Simulation summary

At the r²SCAN level, Hf3IrMn2 (P4/mmm) shows a mass density of 14.3 g/cm^3.
At the r²SCAN level, Au6Sn2Bi (C2/c) shows a maximum ρλ over the transport axes of 22.8 ×10⁻¹⁶ Ω m².
According to HISS, CsKMoBr6 (F-43m) has a total magnetic moment per atom of 0.22 μB per atom.
At the PET-OMAD-S (machine-learned potential) level, IrRuW2 (Cmmm) (remark: without LO-TO splitting) shows a top zone-centre optical mode of 217 1/cm.
At the r²SCAN level, Ni4Sr3Zn2 (C2/m) (remark: metallic, and in good metals electrons carry most of the heat) shows a B/G of 2.12, a longitudinal wave speed cL of 3.83 km s⁻¹, a speed of sound (transverse waves) of 2.06 km s⁻¹, an average sound velocity of 2.30 km s⁻¹, a Debye temperature (ΘD) of 250 K and a minimum lattice thermal conductivity of 0.59 W/m·K.
At the r2SCAN+rVV10 shifted to the HSE06 gap level, brannerite-type magnesium metavanadate shows a refractive index in the long-wavelength limit of 2.07, a high-frequency relative permittivity of 4.30, a RI at 589 nm of 2.15, a long-wavelength refractive-index anisotropy of 0.197, a birefringence (λ = 589 nm) of 0.226 and a Vd of 21.
At the r²SCAN level, AgAu6Zn4 (I-42m) shows a mean Bader charge on silver atoms of 0.13 e, a mean Bader charge on gold atoms of -0.42 e and a mean Bader charge on zinc atoms of 0.60 e.
At the HISS level, SrAgGa3 (Fmm2) shows an average volume per atom of 21.5 A^3/atom.
At the r²SCAN level, Ba2PPt6Si (R-3m) shows a real relative permittivity (n² − k²) at 633 nm of 5.9 and an ε″(633 nm) of 16.
According to r²SCAN, Mg5Si3 (I4/mcm) has a bulk modulus B of 57 GPa.
At the r2SCAN+U level, Cd2MgNpO6 (P21/c) shows a mean Bader basin volume V_Bader of Mg of 4.7 Å3, a mean Bader basin volume V_Bader of Cd of 14.1 Å3, a mean Bader basin volume V_Bader of Np of 13.5 Å3 and a mean Bader basin volume V_Bader of O of 12.8 Å3.
At the r²SCAN level, Hf2Rh2Y (I4/mmm) shows a partial DOS of Y 4d states at EF per eV and Y atom of 1.28, a partial DOS of Hf 5d states at EF per eV and Hf atom of 1.06 and a partial DOS of Rh 4d states at EF per eV and Rh atom of 0.25.
At the PET-OMat-S (machine-learned potential) level, Cl4CuLi3 (R3m) shows an average volume per atom of 20.5 A^3/atom.
At the r2SCAN+rVV10 level, K2NdErTe4 (P2/m) shows a conduction-band effective mass of 0.51 m_e.
At the r²SCAN level, Sc4Pt2AuZn (R-3m) shows an imaginary part of the interband dielectric function at 0.5 eV of 108, an imaginary part of the interband dielectric function at 0.75 eV of 44, an imaginary part of the interband dielectric function at 1 eV of 20, an imaginary part of the interband dielectric function at 1.25 eV of 11, an imaginary part of the interband dielectric function at 1.5 eV of 7.8 and an imaginary part of the interband dielectric function at 2 eV of 6.2.
At the HSE level, L12 MnNi3 (Pm-3m) shows a density of states within about 0.4 eV of the Fermi energy of 0.336 states/eV per atom, a spin polarization around the Fermi energy of -31.89 % and a maximum spin magnetic moment on a single atom of 3.897 Bohr magnetons. In experiments on it, the ordered moment is 3.2 μB (for Mn, ordered alloy).
According to r2SCAN+SOC, electron transport in Br2F10Ge (P21/c) has a 600 K Seebeck coefficient when doped to 1e+18 carriers per cubic centimeter of -686 μV K⁻¹, a 600 K Seebeck coefficient when doped to 1e+19 carriers per cubic centimeter of -488 μV K⁻¹, a 600 K Seebeck coefficient when doped to 1e+20 carriers per cubic centimeter of -292 μV K⁻¹ and a 600 K Seebeck coefficient when doped to 1e+21 carriers per cubic centimeter of -114 μV K⁻¹.
At the r2SCAN+rVV10 level, a film of Fm-3m Al(111) on P63/mmc Ti2AlC(0001) shows a work of interfacial separation of 3.67 J/m², a shortest interatomic distance across the interface of 2.63 angstrom and a ΔΦ (Al relative to Ti2AlC) of -0.723 eV.
At the r²SCAN level, Sr2NiHfS5 (Cmc21) shows an EFG tensor eigenvalue Vzz for Ni of 7.74 ×10²¹ V/m², an EFG asymmetry (Ni) of 0.26, a Ni quadrupolar coupling constant CQ (absolute value) of 30.3 MHz, a frequency of the uppermost Ni NQR line of 15.3 MHz, an EFG tensor eigenvalue Vzz for Hf of -20.1 ×10²¹ V/m² and an EFG asymmetry (Hf) of 0.51.
At the r2SCAN+U+rVV10 level, Sr2Fe3Sb(PO4)6 (R3) shows a calculated Eg of 2.88 eV.
At the r2SCANh level, Cl2CsKO8 (P21/m) shows a high-frequency relative permittivity of 2.14, a min. optical phonon freq. (Γ point) of 15 1/cm and a top of the phonon spectrum at Γ with the LO–TO correction applied of 1230 1/cm.
At the r²SCAN level, GaOPSe3 (P1) (remark: signs depend on the cell's orientation) shows a piezoelectric constant e21 of -0.02 C m⁻², a piezoelectric constant e22 of 0.02 C m⁻², a piezoelectric constant e23 of 0.05 C m⁻², a piezoelectric constant e24 of -0.04 C m⁻², a piezoelectric constant e25 of -0.01 C m⁻² and a piezoelectric constant e26 of 0.02 C m⁻².
At the PET-OMAD-S (machine-learned potential) level, SrPtZn (P-6m2) shows a C44 of 22.97 GPa, a Poisson's ratio (Voigt–Reuss–Hill average) of 0.342, a polycrystalline longitudinal sound velocity of 3.374 km s⁻¹, a transverse elastic wave velocity in the polycrystal of 1.652 km s⁻¹ and a Debye temperature (elastic) of 194.6 K.
At the r2SCAN shifted to the HSE06 gap level, SbP4O12 (C2/c) shows a refractive index in the long-wavelength limit of 1.85, a high-frequency relative permittivity of 3.41, a RI at 589 nm of 1.82, a long-wavelength refractive-index anisotropy of 0.056, a birefringence (λ = 589 nm) of 0.078 and a threshold energy for direct absorption of 1 per micrometer of 1.26 eV.